Calculated properties

Al2 Hf3 Pd3 (P6₃/mcm), (101̄0)-oriented surface
functional: RPA, on RPBE's structures
adsorption energy of H in the RPA: -0.44 eV
adsorption energy of CO in the RPA: -1.32 eV
adsorption energy of H less that of CO in the RPA: 0.87 eV